At the r2SCAN+rVV10 level, NH4(C2HO4)(C2H2O4)·2H2O (P-1) shows an electrons per atom (filled shells, N 2p) of 4.2 and a band centre from the valence band top (filled shells, N 2p) of -6.50 eV.
At the r2SCAN with spin–orbit coupling level, conduction electrons in ErLiS$_{2}$ (R-3m) shows a Seebeck coefficient at 600 K (doping 1e+18 per cm³) of -606 μV/K, a Seebeck coefficient at 600 K (doping 1e+19 per cm³) of -408 μV/K, a Seebeck coefficient at 600 K (doping 1e+20 per cm³) of -217 μV/K and a Seebeck coefficient at 600 K (doping 1e+21 per cm³) of -72 μV/K.
At the DFT (r2SCAN) level, Y4CoSe2S (P2/m) (remark: metallic, and in good metals electrons carry most of the heat) shows a bulk over shear modulus of 1.61, a longitudinal sound speed of 5.00 km/s, a transverse sound speed of 2.91 km/s, a mean sound speed of 3.23 km/s, a Debye temperature of 337 K and a minimum lattice thermal conductivity of 0.74 W/(m K).
At the DFT-PBEsol level, a (010) slab of Ag$_{2}$IrZn$_{8}$ (Immm) (d$_{slab}$ = 10.1 Å) shows a calculated band gap of 0.0 eV.
At the r2SCAN+rVV10 level, C$_{5}$H$_{9}$N$_{2}$O$_{8}$Tm (C222$_{1}$) shows a bulk modulus of 49 GPa.
At the DFT (r2SCAN) level, Ba$_{2}$Pd$_{4}$ScSn$_{3}$ (P-4m2) shows a wavelength (dip in reflectance) of 420 nm and a reflectance (dip in reflectance) of 34 %.
At the GAM level, MgPdCuGe (F-43m) shows a lowest optical phonon at the zone centre (negative if imaginary) of 134.1 cm⁻¹.
According to hybrid DFT (HSE06), K2LiInMo3O12 (P21) has a calculated least direct gap of 5.35 eV and a calculated band gap with spin-orbit coupling of 5.30 eV.